crystal & symmetry & system & method & result \\
\hline
Ni$_9$Co$_2$Mn & I4/mmm & ordered I4/mmm structure with 56% unlike-atom pairs & r²SCAN & E$_f$ -0.1 eV atom⁻¹ \\
Al$_{12}$Si & Im-3 & - & r²SCAN & real part of the relative permittivity at 633 nm -59; dielectric loss factor ε″ at 633 nm wavelength 21 \\
PbTlCs & Cm & - & r²SCAN & wavelength of the dip in R(λ) 740 nm; reflectance at the dip 40 % \\
C$_6$H$_6$O$_7$ & P2$_1$2$_1$2$_1$ & - & HSE06+D3(BJ) & calculated direct gap E$_g$,dir 6.306 eV \\